Compound; Space group; Functional; Result
Cs3K2NpO6; C2/m; DFT-r2SCAN; "hole effective mass at 4 degrees from the direction perpendicular to the ab plane 1.9 m₀; hole mass 4° off the a-axis 4.0 m₀; hole effective mass along b 6.9 m₀"
trigonal CaI2; P-3m1, #164; r²SCAN+rVV10; "mh* (ab plane) 2.0 m₀; c-axis hole mass mh,c 0.43 m₀"
monoclinic Cs3Sc2As3; P21/m, #11; r²SCAN+rVV10; "hole effective mass at 3° from the c axis 0.64 m₀; hole effective mass along b 0.66 m₀; valence-band hole effective mass at an angle of 3° to the reciprocal axis a* 1.6 m₀"
monoclinic C8H8S4; P21/c, #14; r²SCAN+rVV10; "hole effective mass along b 8.0 m₀; hole effective mass at 2 degrees from the direction perpendicular to the ab plane 8.6 m₀; hole mass 2° off the a-axis 25 m₀"
rhombohedral Pb4GaSb3O13; R3m, #160; DFT-r2SCAN; "mh* (ab plane) 2.8 m₀; c-axis hole mass mh,c 7.3 m₀"
tetragonal ReGaSi; P4/nmm, #129; DFT-r2SCAN; "mh* (ab plane) 0.25 m₀; c-axis hole mass mh,c 30 m₀"
monoclinic C9H4Ag2N2O3; C2/c, #15; r²SCAN+rVV10; "hole effective mass at 2° from the c axis 1.2 m₀; valence-band hole effective mass at an angle of 2° to the reciprocal axis a* 7.8 m₀; hole effective mass along b 24 m₀"
monoclinic Ca2ErPaSb4; P2/m, #10; r²SCAN+rVV10; "hole effective mass along b 0.42 m₀; hole effective mass along [101] 0.49 m₀; hole mass 2° off [10−1] 2.0 m₀"
orthorhombic AgHgSI; P212121, #19; r²SCAN+rVV10; "hole effective mass along b 0.84 m₀; c-axis hole mass mh,c 3.5 m₀; m*h,a 7.1 m₀"
Ag2CdSnSe2S2; Fmm2; r²SCAN+rVV10; "m*h,a 0.22 m₀; c-axis hole mass mh,c 1.1 m₀; hole effective mass along b 5.1 m₀"
monoclinic Rb2CmTe3O12; C2/m, #12; DFT-r2SCAN; "valence-band hole effective mass at an angle of 13° to the reciprocal axis a* 11 m₀; hole effective mass at 13° from the c axis 22 m₀; hole effective mass along b 30 m₀"
orthorhombic BaLa2CrO5; Immm, #71; r²SCAN+U; "c-axis hole mass mh,c 6.3 m₀; hole effective mass along b 29 m₀"